W₂Ru₂Cu₃Ni in Fmmm by DFT-r2SCAN -> unit-cell volume 416.1 Å³, number of atoms in the cell 32, volume per atom 13.00 Å³
ZrMoTi2O8 in C222 by SevenNet-l3i5 (machine-learned potential) -> unit-cell volume (Z = 2) 314.0 Å³
diamond cubic Si in Fd-3m by RPBE -> unit-cell volume (8 atoms) 167.0 Å³
MgZrPd₂ in P6₃/mmc by TM -> unit-cell volume (8 atoms) 141.4 Å³
Li₂TaNbO₆ in C2 by DFT-PBEsol -> unit-cell volume 238.2 Å³, number of atoms in the cell 20
NaNbO₂ in R3m by MACE-MPA-0 (machine-learned potential) -> unit-cell volume (hexagonal axes, Z = 3) 137.9 Å³
PtPdSe₄ in P2₁/c by PET-OMAD-S (machine-learned potential) -> unit-cell volume 264.2 Å³, number of formula units Z 2
In₂AlGaS₆ in P1 by DFT-PBEsol -> unit-cell volume 233.8 Å³, number of formula units Z 1
Pt2NiAl in P4/mmm by DFT-PBEsol -> unit-cell volume 53.40 Å³, number of atoms in the cell 4
K₂HfH₂F₄ in Amm2 by SevenNet-l3i5 (machine-learned potential) -> unit-cell volume 258.4 Å³, number of atoms in the cell 18
ScPdIn2 in I4/mmm by DFT-r2SCAN -> unit-cell volume (Z = 4) 323.2 Å³, volume per atom 20.20 Å³
AgMnF₆ in P1̄ by r²SCAN+U -> unit-cell volume 101.5 Å³, number of atoms in the cell 8